Calculated properties

compound; space group; method; log moment slope with log volume; hydrostatic bulk modulus [GPa]
monoclinic MnAlTeO₆; No. 15; r2SCAN+U; 0.34; 160
orthorhombic Sc₈IrIn₂; No. 71; r2SCAN meta-GGA; 0.07; 72.4
tetragonal Ca₂NiCoO₆; No. 87; r2SCAN+U; 1.74; 147
tetragonal ordered ScMg₀.₇₅Zn₀.₂₅; No. 123; r2SCAN meta-GGA; 0.87; 55.7
hexagonal Sc₆FeBi₂; No. 189; r2SCAN meta-GGA; 1.59; 68.6
rhombohedral VMn₅Si₂; No. 166; r2SCAN meta-GGA; 1.63; 227
tetragonal Fe₅ZnGa₂; No. 139; r2SCAN meta-GGA; 0.78; 143
tetragonal MoPt₆Zn; No. 123; r2SCAN meta-GGA; 2.31; 255
orthorhombic LaYCo₂Ge₄; No. 38; r2SCAN meta-GGA; 3.69; 102
hexagonal TiFeSi; No. 189; r2SCAN meta-GGA; 2.14; 157
cubic Ca₃Co₄P₄; No. 217; r2SCAN meta-GGA; 0.76; 124
monoclinic MnTi₄S₈; No. 12; r2SCAN meta-GGA; 0.90; 52.2
SrAg2RhF8; P2/m; r2SCAN meta-GGA; 0.03; 52.3
monoclinic NiCo₃(PO₄)₄; No. 6; r2SCAN+U; 0.27; 64.5
trigonal Cr₂GeTe₆; No. 162; r2SCAN+rVV10; 0.76; 48.1
triclinic SrZnNi(PO₄)₂; No. 2; r2SCAN+U; 0.00; 87.9